DFT results

Q: What does SG4 give for Sc₂S (space group P4/nmm, #129)?
A: The conventional cell volume is 120.3 Å³ and the number of formula units Z is 2.

Q: What does r2SCAN+U give for V₃Fe₂O₈ (space group Cmc2₁, #36)?
A: The unit cell volume (52 atoms) is 549.6 Å³.

Task: estimate the PET-OMat-S (machine-learned potential) result for MgIn2As2 (space group P63/mmc).
Answer: unit-cell volume 256.3 Å³ and number of atoms in the cell 10

Task: estimate the PBE+D3 result for AlGa₂InSe₆ (space group Cm, #8).
Answer: cell volume (20 atoms) 478.3 Å³